Calculated properties

crystal & symmetry & case & theory & HSE06 generalized Kohn–Sham gap underlying the G₀W₀ calculation [eV] \\
\hline
AgNiF$_3$ & P$\bar{3}$1m, no. 162 & start: HSE06 & DFT (HSE06) & 3.68 \\